formula, space group, method, result
2H-WS2, P63/mmc, r2SCAN+rVV10, conventional cell volume (6 atoms) 108.7 Å³
tetragonal In2BiAs, "P-4m2, tetragonal", GGA-PBEsol, volume of the conventional unit cell (4 atoms) 131.3 Å³
tetragonal MnCo4Ga3, "P4/mmm, tetragonal", SOGGA11, unit cell volume (8 atoms) 100.0 Å³
tetragonal Ti2MnCdC, "P4/mmm, tetragonal", SevenNet-l3i5 (machine-learned potential), unit cell volume (Z = 1) 70.15 Å³
trigonal RbKNaRhH6, "P3m1, trigonal", PET-OMAD-S (machine-learned potential), cell volume V 167.7 Å³; number of atoms in the cell 10
tetragonal PaV2Si2C, "P4/mmm, tetragonal", GGA-PBEsol, cell volume V 83.94 Å³; number of atoms in the cell 6
monoclinic TaNb4Se2S2, "C2/m, monoclinic", r²SCAN, unit cell volume (18 atoms) 324.2 Å³
monoclinic Sn16Sb(BF4)7F28, "Cm, monoclinic", r2SCAN+rVV10, volume of the conventional unit cell 2493 Å³; number of atoms in the cell 160; volume per atom 15.58 Å³